DFT results

Compound, Space group, Method, Result
ordered In₀.₅Al₀.₅Sb₀.₅As₀.₅, "Pmm2, no. 25", PBE, unit cell volume (4 atoms) 118.6 Å³
hafnium arsenide (Hf₃As₄), "I-43d, no. 220", PET-OMat-S (machine-learned potential), unit cell volume 540.3 Å³; number of atoms in the cell 28
intermetallic ScAuAg, "I4mm, no. 107", PBEsol, unit cell volume (6 atoms) 107.3 Å³
CuAl2-type iron digermanide, -, CHGNet 0.3.0 (machine-learned potential), cell volume 172.9 Å³; number of formula units Z 4
Lu₆IrTeSe, "P-62c, no. 190", PBEsol, conventional cell volume (Z = 2) 417.3 Å³
intermetallic BaSr₂Ag₄, "Immm, no. 71", PET-OMat-S (machine-learned potential), volume of the conventional unit cell (Z = 2) 443.5 Å³
magnesium boron nitride, "P6₃/m, no. 176", r²SCAN+D4, unit-cell volume 139.3 Å³; number of atoms in the cell 14
SiGe, "P-3m1, no. 164", Tersoff (force field), unit cell volume 255.3 Å³; number of formula units Z 6
lanthanum ruthenium phosphide (LaRuP), "P4/nmm, no. 129", r2SCAN, volume of the conventional unit cell (6 atoms) 134.6 Å³
calcium protactinium nitride (Ca₅Pa₃N₈), "R-3m, no. 166", r2SCAN, volume of the conventional unit cell (hexagonal axes) 736.3 Å³; number of atoms in the cell 48
GeSi₂N₄, "Cc, no. 9", PBE, conventional cell volume 290.6 Å³; number of formula units Z 4
barium tin titanium oxide (BaSnTi₂O₆), "I4mm, no. 107", SevenNet-l3i5 (machine-learned potential), unit cell volume 298.3 Å³; number of formula units Z 2
intermetallic ZrNbAl, "Pnma, no. 62", r2SCAN, volume of the unit cell 231.5 Å³; number of formula units Z 4
selenium, "Pbam, no. 55", rev-vdW-DF2, cell volume V (4 atoms) 96.13 Å³; volume per atom 24.03 Å³
Sr2Fe2CP2, C2/m, PET-OMat-S (machine-learned potential), volume of the conventional unit cell (Z = 2) 245.2 Å³
NiSi₂Sb, "P2₁/m, no. 11", r²SCAN+rVV10, volume of the unit cell (Z = 20) 1407 Å³; volume per atom 17.59 Å³
intermetallic Zn₂RhCu, "P4mm, no. 99", TPSS, unit-cell volume (4 atoms) 52.59 Å³
platinum palladium nickel silicide (PtPdNi₆Si₄), "Pm, no. 6", r2SCAN, conventional cell volume 140.9 Å³; number of formula units Z 1
CeBiOS₂, "P4/nmm, no. 129", r²SCAN+rVV10, unit cell volume (Z = 2) 217.0 Å³
Ca₇AgCu₆O₁₂Cl₄, "P1, no. 1", r²SCAN+rVV10, cell volume 408.6 Å³; number of formula units Z 1
barium ruthenium zinc nitride (Ba₂RuZnN), "P4/mmm, no. 123", r²SCAN+SOC, unit cell volume 125.9 Å³; number of atoms in the cell 5
dititanium oxide, "Cmcm, no. 63", MACE-MPA-0 (machine-learned potential), unit cell volume (12 atoms) 143.1 Å³; volume per atom 11.93 Å³
zirconium titanium carbide (Zr₂TiC₃), "P-3m1, no. 164", r2SCAN, volume of the conventional unit cell (6 atoms) 72.67 Å³; volume per atom 12.11 Å³
CaInGeH, "P3m1, no. 156", HSE06, cell volume V (4 atoms) 81.80 Å³